Task: estimate the MACE-MPA-0 (machine-learned potential) result for GaAl2P2Sb (Cm).
Answer: unit cell volume (Z = 2) 280.9 Å³

Q: What does DFT-PBE give for K2AgVSe4 (Fddd)?
A: The unit cell volume (64 atoms) is 1933 Å³ and the volume per atom is 30.20 Å³.

Q: What does DFT (r2SCAN) give for RhPd14Ag (Amm2)?
A: The unit cell volume (32 atoms) is 482.2 Å³.

Task: estimate the Stillinger-Weber (force field) result for Cd3HgSTe3 (Imm2).
Answer: unit cell volume (32 atoms) 1007 Å³ and volume per atom 31.47 Å³

Q: What does PBE+rVV10L give for AlCu (P4/mmm)?
A: The unit cell volume (Z = 1) is 26.91 Å³ and the volume per atom is 13.46 Å³.

Q: What does DFT (r2SCAN) give for HfTiN2 (P63/mmc)?
A: The unit cell volume (8 atoms) is 85.52 Å³.

Q: What does r2SCAN+rVV10 give for lead(II) sulfide (P213)?
A: The unit cell volume (Z = 4) is 238.9 Å³.

Q: What does HSE06+D3 give for B3SeS4 (P1)?
A: The unit cell volume (16 atoms) is 329.1 Å³.

Task: estimate the DFT (LDA) result for Pb2Sn2SeS3 (Fmm2).
Answer: unit cell volume 794.4 Å³ and number of formula units Z 4

Task: estimate the DFT-PBEsol result for CaAg2In (Fm-3m).
Answer: unit cell volume 332.2 Å³ and number of formula units Z 4

Q: What does DFT-PBEsol give for ordered Cd0.5Hg0.5Se (R3m)?
A: The unit cell volume (hexagonal axes, 12 atoms) is 343.5 Å³ and the volume per atom is 28.63 Å³.

Q: What does r2SCAN+D4 give for 2H-tungsten diselenide?
A: The unit cell volume is 124.9 Å³ and the number of atoms in the cell is 6.

Task: estimate the optB88-vdW result for 1T-SnSe2 (P-3m1).
Answer: unit cell volume 80.38 Å³ and number of formula units Z 1

Q: What does SevenNet-l3i5 (machine-learned potential) give for Y3SnN (Pm-3m)?
A: The unit cell volume is 110.0 Å³, the number of atoms in the cell is 5 and the volume per atom is 22.00 Å³.

Q: What does DFT (r2SCAN) give for Pb3CdSn2Te6 (Cmmm)?
A: The unit cell volume is 790.9 Å³, the number of atoms in the cell is 24 and the volume per atom is 32.96 Å³.

Q: What does optPBE-vdW give for CaNiGa6 (P4/mmm)?
A: The unit cell volume (8 atoms) is 148.9 Å³.

Q: What does DFT (r2SCAN) give for Cu2ZnSiSSe3 (Cc)?
A: The unit cell volume (32 atoms) is 649.1 Å³.

Task: estimate the PET-OMat-S (machine-learned potential) result for Ta5MoC6 (C2/m).
Answer: unit cell volume 266.3 Å³, number of formula units Z 2 and volume per atom 11.10 Å³

Task: estimate the DFT (r2SCAN) result for CuAgAu4 (C2/m).
Answer: unit cell volume 199.0 Å³ and number of atoms in the cell 12

Q: What does DFT (r2SCAN) give for cubic Ca2Sn (Fm-3m)?
A: The unit cell volume is 429.4 Å³ and the number of atoms in the cell is 12.

Q: What does DFT (r2SCAN) give for NiIrGe2 (Pmn21)?
A: The unit cell volume (Z = 2) is 116.7 Å³.

Q: What does r2SCAN+rVV10 give for K2Pb3Cl8 (C2/m)?
A: The unit cell volume (26 atoms) is 886.3 Å³ and the volume per atom is 34.09 Å³.

Task: estimate the DFT (r2SCAN) result for NiPtSi (Pnma).
Answer: unit cell volume (Z = 4) 166.3 Å³ and volume per atom 13.86 Å³

Q: What does DFT-PBE give for rock-salt NaF (Fm-3m)?
A: The unit cell volume (Z = 4) is 103.6 Å³.